Calculated properties

Cs2RbTlCl4 (space group I4/mmm) (+2% uniaxial strain along [001]) was studied in r2SCAN+D3(BJ)-ATM, where its theoretical direct band gap equals 4.404 eV.